{"formula": "In(O2)F4", "sg": "C2/m", "xc": "r²SCAN+rVV10", "cell volume V [Å³]": 167.9, "number of formula units Z": 2}